Computed values

C14H14AgClN4O6 in C2/c by r2SCAN+rVV10 shifted to the HSE06 gap -> refractive index at 589 nm in a direction 25° from the a axis 1.65, refractive index along the b axis at 589 nm 1.86, n(589 nm) at 43° from c 1.93
Ge2O3F2 in P-1 by r2SCAN shifted to the HSE06 gap -> refractive index at 589 nm in a direction 57° from the a axis 1.78, n(589 nm) at 34° from c 1.81, n(589 nm) at 31° from the b axis 1.87
C16H12ClFO2S in P-1 by r2SCAN+rVV10 shifted to the HSE06 gap -> refractive index at 589 nm in a direction 22° from the a axis 1.61, n(589 nm) at 25° from the b axis 1.96, n(589 nm) at 24° from c 2.34
Fr2GaF5 in P4/mmm by r2SCAN shifted to the HSE06 gap+SOC -> RI at 589 nm (polarization ⊥ c) 1.49, refractive index n in the crystallographic c direction at λ = 589 nm 1.50
NpK2CsO5 in Immm by r2SCAN shifted to the HSE06 gap+SOC -> na(589 nm) 1.92, refractive index along the b axis at 589 nm 1.90, refractive index n in the crystallographic c direction at λ = 589 nm 1.91
Pb2RbCsAs2 in P3m1 by r2SCAN+rVV10 shifted to the HSE06 gap -> RI at 589 nm (polarization ⊥ c) 3.94, refractive index n in the crystallographic c direction at λ = 589 nm 2.89
rhombohedral Ca3SiO5 in R3m by r2SCAN shifted to the HSE06 gap -> RI at 589 nm (polarization ⊥ c) 1.75, refractive index n in the crystallographic c direction at λ = 589 nm 1.74; vs lab value: refractive index = 1.723 (hatrurite, at 589 nm, in the basal plane), refractive index = 1.718 (hatrurite, at 589 nm, along c)
SnAl2Br8 in C2/m by r2SCAN+rVV10 shifted to the HSE06 gap -> refractive index along the b axis at 589 nm 1.91, n(589 nm) at 30° from c 1.99, refractive index at 589 nm in a direction 23° from the a axis 2.02
Lu2GeBr2 in R-3m by r2SCAN+rVV10 shifted to the HSE06 gap -> RI at 589 nm (polarization ⊥ c) 2.50, refractive index n in the crystallographic c direction at λ = 589 nm 3.09
PdFeCsF6 in P312 by r2SCAN+U shifted to the HSE06 gap -> RI at 589 nm (polarization ⊥ c) 1.55, refractive index n in the crystallographic c direction at λ = 589 nm 1.49
AuBO3 in P2_1/c by r2SCAN+rVV10 shifted to the HSE06 gap -> refractive index at 589 nm normal to the bc plane 1.84, refractive index along the b axis at 589 nm 2.51, refractive index n in the crystallographic c direction at λ = 589 nm 2.54
TaBa2N3 in Cmce by r2SCAN shifted to the HSE06 gap -> na(589 nm) 2.45, refractive index along the b axis at 589 nm 2.54, refractive index n in the crystallographic c direction at λ = 589 nm 2.55
EuCs2Br2Cl2 in I4/mmm by r2SCAN+rVV10 shifted to the HSE06 gap -> RI at 589 nm (polarization ⊥ c) 1.67, refractive index n in the crystallographic c direction at λ = 589 nm 1.66
C9H5ClN2O2 in P-1 by r2SCAN+rVV10 shifted to the HSE06 gap -> n(589 nm) at 10° from the b axis 1.57, refractive index at 589 nm in a direction 11° from the a axis 1.98, index of refraction at 589 nm almost perpendicular to the ab-plane 2.35
SnLiKF6 in P-31c by r2SCAN shifted to the HSE06 gap -> RI at 589 nm (polarization ⊥ c) 1.39, refractive index n in the crystallographic c direction at λ = 589 nm 1.38
Sr2ScMoO6 in P-1 by r2SCAN+U shifted to the HSE06 gap -> refractive index at 589 nm in a direction 59° from the a axis 2.28, refractive index at 589 nm in a direction 31° from the a axis 2.31, n(589 nm) at 23° from the b axis 2.35
Ba2O2F2 in P2_1/c by r2SCAN shifted to the HSE06 gap -> refractive index at 589 nm in a direction 24° from the a axis 1.64, n(589 nm) at 16° from c 1.66, refractive index along the b axis at 589 nm 1.72
TaEuK5P4 in Cc by r2SCAN+rVV10 shifted to the HSE06 gap -> refractive index along the b axis at 589 nm 2.31, refractive index at 589 nm in a direction 37° from the a axis 2.39, n(589 nm) at 33° from c 2.51
NpLiCl5 in C2/c by r2SCAN+rVV10 shifted to the HSE06 gap -> refractive index at 589 nm in a direction 58° from the a axis 1.75, refractive index along the b axis at 589 nm 1.79, n(589 nm) at 29° from c 1.79
CdPbO3 in R-3 by r2SCAN shifted to the HSE06 gap -> RI at 589 nm (polarization ⊥ c) 2.69, refractive index n in the crystallographic c direction at λ = 589 nm 2.54
LuNO5H2 in P2_1 by r2SCAN+rVV10 shifted to the HSE06 gap -> refractive index at 589 nm normal to the bc plane 1.72, refractive index along the b axis at 589 nm 1.76, refractive index n in the crystallographic c direction at λ = 589 nm 1.88
Y3AsSe6 in Cmc21 by r2SCAN+rVV10 shifted to the HSE06 gap -> na(589 nm) 3.30, refractive index along the b axis at 589 nm 3.72, refractive index n in the crystallographic c direction at λ = 589 nm 4.07
Ag4TeO5 in I4/m by r2SCAN shifted to the HSE06 gap -> RI at 589 nm (polarization ⊥ c) 2.87, refractive index n in the crystallographic c direction at λ = 589 nm 2.25
Ta2PbTl2O7 in I4/mmm by r2SCAN shifted to the HSE06 gap -> RI at 589 nm (polarization ⊥ c) 2.46, refractive index n in the crystallographic c direction at λ = 589 nm 2.45
AmAl2AcO6 in P4_2/ncm by r2SCAN shifted to the HSE06 gap -> RI at 589 nm (polarization ⊥ c) 2.21, refractive index n in the crystallographic c direction at λ = 589 nm 2.20
MgRa2P2 in Cmc2_1 by r2SCAN+rVV10 shifted to the HSE06 gap -> na(589 nm) 3.30, refractive index along the b axis at 589 nm 3.26, refractive index n in the crystallographic c direction at λ = 589 nm 3.48
PbK2GeCl6 in R3 by r2SCAN+rVV10 shifted to the HSE06 gap -> RI at 589 nm (polarization ⊥ c) 1.98, refractive index n in the crystallographic c direction at λ = 589 nm 1.94
ScNpZrO6 in P42nm by r2SCAN shifted to the HSE06 gap -> RI at 589 nm (polarization ⊥ c) 2.05, refractive index n in the crystallographic c direction at λ = 589 nm 2.21
tavorite-type FeSO5H in C2/c by r2SCAN+U shifted to the HSE06 gap -> refractive index at 589 nm normal to the bc plane 1.82, refractive index along the b axis at 589 nm 1.86, refractive index n in the crystallographic c direction at λ = 589 nm 1.90; vs lab value: FeSO5H (phase not stated): refractive index = 1.918 (at 589 nm, greatest principal value)
K3Ho2YO6 in C2/m by r2SCAN shifted to the HSE06 gap -> refractive index n for 589 nm light polarised normal to (001) 1.78, na(589 nm) 1.85, refractive index along the b axis at 589 nm 1.85
CaMnGe2O6 in C2/c by r2SCAN+U shifted to the HSE06 gap -> n(589 nm) at 21° from c 1.82, refractive index along the b axis at 589 nm 1.85, refractive index at 589 nm in a direction 35° from the a axis 1.88
C16H18Cl2N2OZn in P-1 by r2SCAN+rVV10 shifted to the HSE06 gap -> n(589 nm) at 53° from c 1.67, refractive index at 589 nm in a direction 13° from the a axis 1.78, n(589 nm) at 37° from c 2.14